Computed values

HSE06+BSE predicts that ZnSiO3 [R3c] has a refractive index at λ = 589 nm from the Bethe–Salpeter equation of 1.915. Measurements on ZnSiO3 (amorphous) find a refractive index of 1.65 (at 589 nm). DFT-r2SCAN predicts that CdHg3Te4 [R3m] (at 0.5 GPa) (remark: without LO-TO splitting) has a top zone-centre optical mode of 149 cm^-1. PBE0 gives EuIrGe3 [#107] a local spin moment on Eu of 6.89 μ_B. r²SCAN+rVV10 predicts that C3H3O3F4 [C2/c] has a formation energy of -1.27 eV per atom. DFT-r2SCAN predicts that OsSe2 [Pa-3] (remark: may be too low, without LO-TO splitting) has a maximum phonon frequency of 280 cm^-1. DFT-r2SCAN predicts that TiMoZn2 [#123] has an average QTAIM charge of Ti of 1.24 e, an average QTAIM charge of Mo of -0.32 e and an average QTAIM charge of Zn of -0.46 e. DFT-r2SCAN predicts that Zr2MoO4(PO4)2 [#60] has an elastic stiffness C44 of 48.4 GPa, an elastic stiffness C55 of 29.8 GPa and an elastic stiffness C66 of 29.8 GPa. DFT-PBEsol gives Cu2PtIn [I4/mmm] an electronic density of states near the Fermi level (within about 0.2 eV) of 0.344 states/eV per atom, a mean Fermi velocity ⟨vF⟩ of 9.987 10⁵ m/s, a GH of 42.39 GPa, a modulus of elasticity (Hill average) of 117.0 GPa, an elastic modulus C11 of 214.0 GPa and an elastic modulus C12 of 142.8 GPa. DFT-r2SCAN gives Fe8Al(100) [#139] (top layer Fe2Al, then 3 Fe and, on the other side, top layer 3 Fe, then 3 Fe) an averaged surface energy E_surf of 2.26 J/m^2 and an isotropic part of the mean tensile surface stress of 2.0 N/m. DFT-r2SCAN predicts that SrNiCuGe [#160] has a volume per atom of 19.7 Å³ per atom. DFT-r2SCAN predicts that SrPt3O6 [Cmmm] has an aa component of the lattice thermal conductivity tensor at 300 K (BTE with r2SCAN force constants) of 37.80 W m⁻¹ K⁻¹, a phonon thermal conductivity along b at 300 K from r²SCAN Boltzmann transport calculations of 33.95 W m⁻¹ K⁻¹, a κph ∥ c (300 K, BTE, r2SCAN) of 43.77 W m⁻¹ K⁻¹, a thermal-conductivity-weighted median phonon mean free path at 300 K from r2SCAN BTE calculations of 135.8 nm, a directionally averaged lattice thermal conductivity κl at 300 K for a monoisotopic composition (Peierls–Boltzmann equation, r2SCAN) of 39.04 W m⁻¹ K⁻¹ and a 4ph scattering rate Γ_4ph normalised by the total rate for heat-carrying modes at 300 K (BTE with r2SCAN force constants) of 7.3 %. r²SCAN+rVV10 with HSE06 band edges predicts that the zinc self-interstitial in ZnBr2 [#142] (remark: further charges may be stable) has a no-phonon line energy for hole trapping by the defect in charge state +1 of 2.37 eV, a dFC (hole capture, initial charge state +1) of 1.04 eV, an average phonon energy for hole capture in charge state +1 of 16 meV, a lower bound on the electron–phonon coupling strength (Huang–Rhys S) for hole capture at defect charge +1 of 64.1, a classical hole capture barrier from the configuration coordinate diagram (initial charge +1) of 0.42 eV and an emission peak energy for radiative hole capture in charge state +1 of 1.33 eV.